Calculations on SnGe3SeTe3 in Cm with LAK yield a calculated largest Eg near the Fermi energy of 0.312 eV and a calculated electronic gap between occupied and empty levels of 0.312 eV. With DFT-r2SCAN, we obtain for Ca3Al2TiO8 (calcium aluminum titanium oxide) in P2_1, monoclinic an E_f of -3.36 eV per atom.